Simulation summary

Calculations on C9H17CoN6 (No. 2) with r2SCAN+rVV10 yield an energy above hull of 147 meV/atom, a cohesive energy of 4.43 eV/atom and a density of 1.54 g/cm³.